Calculated properties

* Sc4Bi3Se [No. 123], spin-orbit: if heavy: the Boltzmann equation for a metal (on r2SCAN's electron-phonon coupling, with PBEsol's spin-orbit correction) phonon contribution to the electrical resistivity at 300 K at the r2SCAN level, with any spin-orbit coupling (SOC) correction included 69.71 micro-ohm cm, minimum over directions of the phonon-limited resistivity ρ at 300 K (r2SCAN, with SOC correction if any) 68.36 micro-ohm cm, ρ_max/ρ_min over directions (r2SCAN, SOC-corrected where applicable) 1.06, electron MFP at 300 K (r²SCAN, incl. SOC correction if any) 5.0 nm, Drude momentum relaxation time of electrons at 300 K in r2SCAN, with any spin-orbit coupling correction included 9.1 fs, r2SCAN resistivity of a square wire of width 8 nm at 300 K, including any spin-orbit correction 101.7 micro-ohm cm